{"compound": "monoclinic NH4Ga(NH3)F4", "space_group": "C2/m", "method": "r2SCAN+rVV10", "electrons per atom (filled shells, Ga 4s)": 0.5, "band centre from the valence band top (filled shells, Ga 4s) [eV]": -5.19, "electrons per atom (filled shells, Ga 4p)": 0.6, "band centre from the valence band top (filled shells, Ga 4p) [eV]": -3.03, "electrons per atom (filled shells, N 2p)": 4.3, "band centre from the valence band top (filled shells, N 2p) [eV]": -5.11}
{"compound": "orthorhombic GdTeI", "space_group": "Pmmn", "method": "r2SCAN+rVV10", "electrons per atom (filled shells, Gd 5d)": 1.8, "electrons per atom (filled shells, Gd 4f)": 7.1, "band centre from the valence band top (filled shells, Gd 4f) [eV]": -5.03, "electrons per atom (filled shells, Te 5s)": 1.7, "band centre from the valence band top (filled shells, Te 5s) [eV]": -10.05, "electrons per atom (filled shells, Te 5p)": 4.6}
{"compound": "triclinic Nb8O3(PO4)(P2O7)7", "space_group": "P1", "method": "r2SCAN", "electrons per atom (filled shells, Nb 4d)": 2.6, "band centre from the valence band top (filled shells, Nb 4d) [eV]": -6.52, "electrons per atom (filled shells, P 3p)": 1.0, "band centre from the valence band top (filled shells, P 3p) [eV]": -8.34, "electrons per atom (filled shells, O 2p)": 4.8, "band centre from the valence band top (filled shells, O 2p) [eV]": -6.01}
{"compound": "cubic Gd3Ni6Ga2", "space_group": "Im-3m", "method": "r2SCAN", "electrons per atom (filled shells, Gd 5d)": 2.3, "band centre from the Fermi level (filled shells, Gd 5d) [eV]": -2.54, "electrons per atom (filled shells, Gd 4f)": 7.1, "band centre from the Fermi level (filled shells, Gd 4f) [eV]": -5.02, "electrons per atom (filled shells, Ni 3d)": 8.9, "band centre from the Fermi level (filled shells, Ni 3d) [eV]": -1.98}
{"compound": "Sr4SnRuO8", "space_group": "P4/mmm", "method": "r2SCAN", "electrons per atom (filled shells, O 2p)": 5.2, "band centre from the Fermi level (filled shells, O 2p) [eV]": -3.61}
{"compound": "Na6RaO4", "space_group": "P42/nmc", "method": "r2SCAN", "electrons per atom (filled shells, O 2p)": 5.4, "band centre from the valence band top (filled shells, O 2p) [eV]": -0.79}
{"compound": "orthorhombic Y5NiBi2", "space_group": "Pnma", "method": "r2SCAN+rVV10", "electrons per atom (filled shells, Bi 6p)": 3.8, "band centre from the Fermi level (filled shells, Bi 6p) [eV]": -3.07}
{"compound": "In3Ga2Sn3", "space_group": "Immm", "method": "r2SCAN", "electrons per atom (filled shells, In 5s)": 1.4, "band centre from the Fermi level (filled shells, In 5s) [eV]": -4.39, "electrons per atom (filled shells, In 5p)": 1.6, "band centre from the Fermi level (filled shells, In 5p) [eV]": -4.14, "electrons per atom (filled shells, Ga 4s)": 1.4, "band centre from the Fermi level (filled shells, Ga 4s) [eV]": -5.11}
{"compound": "orthorhombic ordered ZnIn0.5Ga2.5", "space_group": "Immm", "method": "r2SCAN", "electrons per atom (filled shells, Ga 4s)": 1.3, "band centre from the Fermi level (filled shells, Ga 4s) [eV]": -5.90, "electrons per atom (filled shells, Ga 4p)": 2.2, "band centre from the Fermi level (filled shells, Ga 4p) [eV]": -4.18}
{"compound": "monoclinic Y3Se4", "space_group": "C2/m", "method": "r2SCAN+rVV10", "electrons per atom (filled shells, Y 4d)": 1.9, "electrons per atom (filled shells, Se 4p)": 4.7, "band centre from the Fermi level (filled shells, Se 4p) [eV]": -4.19}
{"compound": "monoclinic Nd3S2Cl5", "space_group": "P2_1/c", "method": "r2SCAN+rVV10", "electrons per atom (filled shells, Nd 5d)": 1.7, "electrons per atom (filled shells, S 3p)": 4.7, "band centre from the valence band top (filled shells, S 3p) [eV]": -1.03, "electrons per atom (filled shells, Cl 3p)": 5.4, "band centre from the valence band top (filled shells, Cl 3p) [eV]": -2.63}
{"compound": "monoclinic Ba8Sr2Mg", "space_group": "C2/m", "method": "r2SCAN", "electrons per atom (filled shells, Ba 5p)": 6.0, "band centre from the Fermi level (filled shells, Ba 5p) [eV]": -14.72}
{"compound": "LaY3Pd4", "space_group": "Pm", "method": "r2SCAN", "electrons per atom (filled shells, La 5d)": 2.2, "band centre from the Fermi level (filled shells, La 5d) [eV]": -2.26, "electrons per atom (filled shells, La 4f)": 0.2, "band centre from the Fermi level (filled shells, La 4f) [eV]": -2.33, "electrons per atom (filled shells, Y 4d)": 1.9, "band centre from the Fermi level (filled shells, Y 4d) [eV]": -2.18}
{"compound": "tetragonal LiMnInF6", "space_group": "P4_2nm", "method": "r2SCAN+U", "electrons per atom (filled shells, F 2p)": 5.7, "band centre from the valence band top (filled shells, F 2p) [eV]": -4.25}
{"compound": "trigonal La2NiPt3In2", "space_group": "P3m1", "method": "r2SCAN", "electrons per atom (filled shells, La 5d)": 2.1, "band centre from the Fermi level (filled shells, La 5d) [eV]": -2.75, "electrons per atom (filled shells, La 4f)": 0.2, "band centre from the Fermi level (filled shells, La 4f) [eV]": -2.21, "electrons per atom (filled shells, Ni 3d)": 8.9, "band centre from the Fermi level (filled shells, Ni 3d) [eV]": -1.39}
{"compound": "orthorhombic CuMg3Sn2S8", "space_group": "Imm2", "method": "r2SCAN", "electrons per atom (filled shells, Cu 3d)": 9.6, "band centre from the Fermi level (filled shells, Cu 3d) [eV]": -2.01, "electrons per atom (filled shells, Sn 5s)": 1.2, "band centre from the Fermi level (filled shells, Sn 5s) [eV]": -8.00, "electrons per atom (filled shells, Sn 5p)": 2.0, "electrons per atom (filled shells, S 3p)": 5.0}
{"compound": "hexagonal Y3RhPt2Sn3", "space_group": "P-62m", "method": "r2SCAN", "electrons per atom (filled shells, Sn 5s)": 1.3, "band centre from the Fermi level (filled shells, Sn 5s) [eV]": -7.91, "electrons per atom (filled shells, Sn 5p)": 2.8, "band centre from the Fermi level (filled shells, Sn 5p) [eV]": -3.00}
{"compound": "monoclinic PbO2", "space_group": "P2_1/m", "method": "r2SCAN+rVV10", "electrons per atom (filled shells, Pb 6s)": 1.5, "band centre from the valence band top (filled shells, Pb 6s) [eV]": -6.07, "electrons per atom (filled shells, Pb 6p)": 1.0, "band centre from the valence band top (filled shells, Pb 6p) [eV]": -2.60, "electrons per atom (filled shells, O 2p)": 4.5, "band centre from the valence band top (filled shells, O 2p) [eV]": -3.12}
{"compound": "Ti5SbP2", "space_group": "I4/mcm", "method": "r2SCAN", "electrons per atom (filled shells, Ti 3d)": 3.1, "band centre from the Fermi level (filled shells, Ti 3d) [eV]": -1.69, "electrons per atom (filled shells, Sb 5s)": 1.5, "band centre from the Fermi level (filled shells, Sb 5s) [eV]": -10.48, "electrons per atom (filled shells, Sb 5p)": 3.8, "band centre from the Fermi level (filled shells, Sb 5p) [eV]": -3.76}
{"compound": "orthorhombic H2Se", "space_group": "Pbcm", "method": "r2SCAN+rVV10", "electrons per atom (filled shells, H 1s)": 0.7, "band centre from the valence band top (filled shells, H 1s) [eV]": -4.54, "electrons per atom (filled shells, Se 4p)": 4.4, "band centre from the valence band top (filled shells, Se 4p) [eV]": -2.36}
{"compound": "monoclinic BiGaIr2S6", "space_group": "P2_1/m", "method": "r2SCAN", "electrons per atom (filled shells, Ir 5d)": 7.6, "band centre from the valence band top (filled shells, Ir 5d) [eV]": -2.95, "electrons per atom (filled shells, S 3p)": 4.5, "band centre from the valence band top (filled shells, S 3p) [eV]": -3.93}
{"compound": "monoclinic TiTaNb2C4", "space_group": "P2/m", "method": "r2SCAN", "electrons per atom (filled shells, Ti 3d)": 2.7, "band centre from the Fermi level (filled shells, Ti 3d) [eV]": -3.79, "electrons per atom (filled shells, Ta 5d)": 3.6, "electrons per atom (filled shells, Nb 4d)": 3.9, "electrons per atom (filled shells, C 2p)": 3.3, "band centre from the Fermi level (filled shells, C 2p) [eV]": -4.37}
{"compound": "trigonal RbKZn2AsP", "space_group": "P3m1", "method": "r2SCAN+rVV10", "electrons per atom (filled shells, As 4s)": 1.8, "band centre from the valence band top (filled shells, As 4s) [eV]": -10.56, "electrons per atom (filled shells, As 4p)": 4.7, "band centre from the valence band top (filled shells, As 4p) [eV]": -2.17, "electrons per atom (filled shells, P 3p)": 4.7, "band centre from the valence band top (filled shells, P 3p) [eV]": -2.25}
{"compound": "monoclinic IrSn3Ge", "space_group": "C2/m", "method": "r2SCAN", "electrons per atom (filled shells, Ge 4s)": 1.6, "band centre from the Fermi level (filled shells, Ge 4s) [eV]": -8.46, "electrons per atom (filled shells, Ge 4p)": 2.5, "band centre from the Fermi level (filled shells, Ge 4p) [eV]": -3.81}
{"compound": "monoclinic CaRhGe", "space_group": "P2_1/c", "method": "r2SCAN", "electrons per atom (filled shells, Rh 4d)": 8.6, "band centre from the Fermi level (filled shells, Rh 4d) [eV]": -2.36, "electrons per atom (filled shells, Ge 4s)": 1.5, "band centre from the Fermi level (filled shells, Ge 4s) [eV]": -8.88, "electrons per atom (filled shells, Ge 4p)": 3.2, "band centre from the Fermi level (filled shells, Ge 4p) [eV]": -2.96}
{"compound": "Sc6CuSb2", "space_group": "P-62m", "method": "r2SCAN", "electrons per atom (filled shells, Sb 5p)": 4.1, "band centre from the Fermi level (filled shells, Sb 5p) [eV]": -3.46}
{"compound": "CrRh3Ga2", "space_group": "P-3m1", "method": "r2SCAN", "electrons per atom (filled shells, Ga 4p)": 2.1, "band centre from the Fermi level (filled shells, Ga 4p) [eV]": -4.23}
{"compound": "orthorhombic AgZn4", "space_group": "Immm", "method": "r2SCAN", "electrons per atom (filled shells, Ag 4d)": 9.9, "band centre from the Fermi level (filled shells, Ag 4d) [eV]": -5.65, "electrons per atom (filled shells, Zn 3d)": 10, "band centre from the Fermi level (filled shells, Zn 3d) [eV]": -7.92}
{"compound": "orthorhombic ScNi4Ga", "space_group": "Cmmm", "method": "r2SCAN", "electrons per atom (filled shells, Sc 3d)": 1.8, "band centre from the Fermi level (filled shells, Sc 3d) [eV]": -2.37, "electrons per atom (filled shells, Ni 3d)": 8.9, "band centre from the Fermi level (filled shells, Ni 3d) [eV]": -1.97, "electrons per atom (filled shells, Ga 4s)": 1.3, "band centre from the Fermi level (filled shells, Ga 4s) [eV]": -7.62}
{"compound": "BaCuZnSn2", "space_group": "I-4m2", "method": "r2SCAN", "electrons per atom (filled shells, Ba 5p)": 6.0, "band centre from the Fermi level (filled shells, Ba 5p) [eV]": -13.63, "electrons per atom (filled shells, Cu 3d)": 9.8, "band centre from the Fermi level (filled shells, Cu 3d) [eV]": -2.87, "electrons per atom (filled shells, Zn 3d)": 10, "band centre from the Fermi level (filled shells, Zn 3d) [eV]": -7.63}
{"compound": "orthorhombic Ni3Cu2Ge", "space_group": "Cmmm", "method": "r2SCAN", "electrons per atom (filled shells, Ge 4p)": 3.1, "band centre from the Fermi level (filled shells, Ge 4p) [eV]": -4.91}
{"compound": "monoclinic NaSbSe2", "space_group": "C2/c", "method": "r2SCAN+rVV10", "electrons per atom (filled shells, Sb 5s)": 1.8, "band centre from the valence band top (filled shells, Sb 5s) [eV]": -8.81, "electrons per atom (filled shells, Sb 5p)": 2.5, "electrons per atom (filled shells, Se 4p)": 4.7, "band centre from the valence band top (filled shells, Se 4p) [eV]": -2.59}